[r²SCAN] orthorhombic Pt7Ge2B2 (space group Cmmm): occupation n_5d per Pt atom = 8.9, EF-referenced center of mass of the occupied Pt 5d partial DOS = -3.85 eV, occupation n_4s per Ge atom = 1.5, EF-referenced center of mass of the occupied Ge 4s partial DOS = -9.42 eV, occupation n_4p per Ge atom = 2.7, EF-referenced center of mass of the occupied Ge 4p partial DOS = -4.79 eV
[r²SCAN] Al4TaNb3O16 (space group P2): formation energy with respect to competing phases = 13 meV atom⁻¹
[r²SCAN] tetragonal CrH2 (space group I4/mmm), (100) facet, outermost layer CrH2, subsurface CrH2: Cr magnetic moment (topmost sites, within atomic spheres) = 2.78 μB
[HSE] F-43m InAs(110) on F-43m GaSb(110) (remark: this method missed its lab check): conduction band offset (film relative to the substrate) = -0.96 eV; vs observed: the interface of InAs with GaSb: conduction band offset = 0.88 eV (GaSb's edge is the higher, 300 K)
[r²SCAN] orthorhombic Y3VO6 (space group Ibca): integrated molar absorption coefficient of the strongest IR line = 1210 km/mol per formula unit, total integrated infrared absorption intensity per unit volume = 64.37 km/mol per Å³, strength of the most intense infrared absorption line normalised to the summed strength of all lines = 14 %, ω_max(Γ) without LO-TO splitting = 608 1/cm
[r²SCAN] hexagonal Ti5CuSb3 (space group P63/mcm), (11-22) facet: work function φ = 3.96 eV
[r²SCAN+rVV10] Rb2LaDyS4 (space group P2/m): electron band mass = 0.63 m_e
[GGA-PBEsol] orthorhombic Co13Ga3 (space group Amm2), Si_{Ga} center (next to 11 Co and 1 Ga), sublattice concentration 1/6: cell parameter a = 7.193 Å, unit cell dimension b = 6.659 Å, lattice constant c = 7.200 Å, doped-site bond distance d_avg, averaged over the 12 nearest neighbours = 2.474 Å, per-atom volume change ΔV/V0 = -0.824 %